Computed values

hexagonal WRh₃ (P6₃/mmc) by r2SCAN meta-GGA -> intraband plasma energy at the r2SCAN level 4.53 eV, r2SCAN resistivity of a square wire of width 8 nm at 300 K 25.1 μΩ cm, ρ_ph(77 K) from Ziman's formula with r2SCAN 2.75 μΩ cm, temperature coefficient of the phonon-limited resistivity at 300 K in r2SCAN 0.372 % per K, r2SCAN Drude scattering time τ at 300 K 11.1 fs, maximum-to-minimum directional resistivity ratio 1.21
Ti₂GaN MAX phase by r2SCAN meta-GGA -> intraband plasma energy at the r2SCAN level 3.77 eV, r2SCAN resistivity of a square wire of width 8 nm at 300 K 34.5 μΩ cm, ρ_ph(77 K) from Ziman's formula with r2SCAN 2.10 μΩ cm, temperature coefficient of the phonon-limited resistivity at 300 K in r2SCAN 0.42 % per K, r2SCAN Drude scattering time τ at 300 K 15.7 fs, maximum-to-minimum directional resistivity ratio 1.15
rhombohedral Sn₄As₃ (R3̄m) by r2SCAN meta-GGA -> intraband plasma energy at the r2SCAN level 4.98 eV, r2SCAN resistivity of a square wire of width 8 nm at 300 K 35.2 μΩ cm, ρ_ph(77 K) from Ziman's formula with r2SCAN 4.25 μΩ cm, temperature coefficient of the phonon-limited resistivity at 300 K in r2SCAN 0.35 % per K, r2SCAN Drude scattering time τ at 300 K 8.9 fs, maximum-to-minimum directional resistivity ratio 2.05